Calculated properties

double perovskite Ca2InOsO6 by Boltzmann equation in the hybrid HSE06 (remark: without scattering by spins) => ratio of maximum to minimum directional lattice thermal conductivity at room temperature from the Boltzmann transport equation with HSE06 1.16, lowest directional lattice thermal conductivity at room temperature from the Boltzmann transport equation with HSE06 5.18 W m-1 K-1, directionally averaged HSE06 κL at room temperature 5.47 W m-1 K-1